Computed values

Q: What does r2SCAN+rVV10 give for Zr2SnB (space group P63/mmc)?
A: The total magnetic moment is 0.00 μB/formula unit.

Task: estimate the r2SCAN+U result for LiNiPtO4 (space group Imma, no. 74).
Answer: total magnetic moment per formula unit 0.00 μB

Q: What does r2SCAN+rVV10 give for ZrZn (space group Pm-3m, no. 221)?
A: The magnetic moment is 0.00 μB/formula unit.

Q: What does HSE06 give for Eu3Bi2 (space group R-3c, no. 167) (remark: another spin order may be lower)?
A: The net moment is 21.0 μB/formula unit.